Computed values

formula & space group & case & functional & result \\
\hline
In5As3Se3 & Pmm2 & at 600 K & r²SCAN+rVV10 & cubic forces at classical thermal displacements percent of harmonic 27; four phonon percent of heat carrying phonons scattering 42; tunnelling percent of conductivity 11 \\
NdSr2SbO6 & P21/c & at 300 K & r²SCAN & cubic forces at classical thermal displacements percent of harmonic 15; four phonon percent of heat carrying phonons scattering 12; tunnelling percent of conductivity 16 \\
FeNbO4 (iron(III) niobate) & C2/m & at 300 K & r²SCAN+U & cubic forces at classical thermal displacements percent of harmonic 14; four phonon percent of heat carrying phonons scattering 6; tunnelling percent of conductivity 6 \\
Ruddlesden-Popper Ba2SnO4 & I4/mmm & at 300 K & r²SCAN & cubic forces at classical thermal displacements percent of harmonic 16; four phonon percent of heat carrying phonons scattering 8; tunnelling percent of conductivity 4 \\
SbPoCl & P63mc & at 300 K & r²SCAN+rVV10 & cubic forces at classical thermal displacements percent of harmonic 19; four phonon percent of heat carrying phonons scattering 12; tunnelling percent of conductivity 6 \\
Sc3YO6 & Ia-3 & at 600 K & r²SCAN & cubic forces at classical thermal displacements percent of harmonic 19; four phonon percent of heat carrying phonons scattering 5; tunnelling percent of conductivity 24 \\
CuAu-ordered GaAlAs2 & P-4m2 & at 600 K & r²SCAN & cubic forces at classical thermal displacements percent of harmonic 22; four phonon percent of heat carrying phonons scattering 18; tunnelling percent of conductivity 0.00 \\
PdP2 (palladium diphosphide) & Pa-3 & at 300 K & r²SCAN & cubic forces at classical thermal displacements percent of harmonic 12; four phonon percent of heat carrying phonons scattering 3; tunnelling percent of conductivity 0.00 \\
Th3As4 & I-43d & at 600 K & r²SCAN+rVV10 & cubic forces at classical thermal displacements percent of harmonic 20; four phonon percent of heat carrying phonons scattering 7; tunnelling percent of conductivity 8 \\
CoFeO5P & Pnma & at 300 K & r²SCAN+U & cubic forces at classical thermal displacements percent of harmonic 14; four phonon percent of heat carrying phonons scattering 12; tunnelling percent of conductivity 14 \\
Cu3Ho3Sb4 & I-43d & at 600 K & r²SCAN & cubic forces at classical thermal displacements percent of harmonic 25; four phonon percent of heat carrying phonons scattering 8; tunnelling percent of conductivity 18 \\
CaSn2O5 & Cmcm & at 300 K & r²SCAN & cubic forces at classical thermal displacements percent of harmonic 14; four phonon percent of heat carrying phonons scattering 20; tunnelling percent of conductivity 8 \\
BaB12H12 (barium dodecahydro-closo-dodecaborate) & P31c & at 300 K & r²SCAN & cubic forces at classical thermal displacements percent of harmonic 15 \\
Pd2La2AsPO2 & P4mm & at 600 K & r²SCAN & cubic forces at classical thermal displacements percent of harmonic 29; four phonon percent of heat carrying phonons scattering 25; tunnelling percent of conductivity 12 \\
Ti5Ge3 & P63/mcm & at 600 K & r²SCAN & cubic forces at classical thermal displacements percent of harmonic 18; four phonon percent of heat carrying phonons scattering 12; tunnelling percent of conductivity 4 \\
Ca2SeS & R-3m & at 600 K & r²SCAN & cubic forces at classical thermal displacements percent of harmonic 24; four phonon percent of heat carrying phonons scattering 18; tunnelling percent of conductivity 4 \\